Q: What does DFT-r2SCAN give for Ba<sub>4</sub>Sr<sub>2</sub>Ca<sub>5</sub> (Pbam)?
A: The volume of the conventional unit cell (22 atoms) is 1189 Å³.